[r2SCAN+D3(BJ)] Bi3InS6 [No. 160], ε_biax = +3% in the (0001) plane: energy difference ΔE with respect to the unstrained lattice = 14.98 meV/atom, average in-plane normal stress (+ tensile, − compressive) = 3.096 GPa
[PET-OMAD-S+D3(BJ) (machine-learned potential)] B1 AlN, ε_biax = -2% in the (110) plane: energy difference ΔE with respect to the unstrained lattice = 14.63 meV/atom, average in-plane normal stress (+ tensile, − compressive) = -14.85 GPa
[SG4] GaAl3P2Bi2 [R3m], +1.5% biaxial strain in the (0001) plane, other dimensions held: energy difference ΔE with respect to the unstrained lattice = 4.092 meV/atom, average in-plane normal stress (+ tensile, − compressive) = 1.710 GPa
[optB86b-vdW] GaAlB2N4 [No. 38], ε_biax = -1.5% in the (001) plane: energy difference ΔE with respect to the unstrained lattice = 5.918 meV/atom, average in-plane normal stress (+ tensile, − compressive) = -7.471 GPa
[HISS+SOC] Ti3Te4 [No. 148], ε_biax = +2% in the (0001) plane: energy difference ΔE with respect to the unstrained lattice = 3.201 meV/atom, average in-plane normal stress (+ tensile, − compressive) = 0.940 GPa
[SG4] K2HgSnSe4 [No. 121], (001) biaxial strain, ε∥ = +3%, ε⊥ = 0: energy difference ΔE with respect to the unstrained lattice = 6.550 meV/atom, average in-plane normal stress (+ tensile, − compressive) = 1.206 GPa
[DFT (r2SCAN)] InAl3P2As2 [No. 115], +2% axial strain in the [110] direction: energy difference ΔE with respect to the unstrained lattice = 2.300 meV/atom, uniaxial stress (tension positive) = 1.658 GPa
[SevenNet-0 (machine-learned potential)] VCu2Ge [I4/mmm], +2% uniaxial strain along [110], other dimensions held: energy difference ΔE with respect to the unstrained lattice = 4.092 meV/atom, uniaxial stress (tension positive) = 4.844 GPa
[PET-OMAD-S (machine-learned potential)] Ag4Al3 [No. 107], ε_biax = +2.4% in the (001) plane: energy difference ΔE with respect to the unstrained lattice = 5.979 meV/atom, average in-plane normal stress (+ tensile, − compressive) = 2.272 GPa
[PET-MAD-S 1.6 (machine-learned potential)] In7Pb5 [No. 25], (001) biaxial strain, ε∥ = +2.25%, ε⊥ = 0: energy difference ΔE with respect to the unstrained lattice = 7.216 meV/atom, average in-plane normal stress (+ tensile, − compressive) = 1.703 GPa
[Stillinger-Weber (force field)] 6H-ZnS [No. 186], ε_biax = +1% in the (10-10) plane: energy difference ΔE with respect to the unstrained lattice = 1.144 meV/atom, average in-plane normal stress (+ tensile, − compressive) = 0.913 GPa
[GFN1-xTB (tight binding)] Bi4Te4SeS [No. 10], -2.25% axial strain in the [010] direction: energy difference ΔE with respect to the unstrained lattice = 1.509 meV/atom, uniaxial stress (tension positive) = -0.771 GPa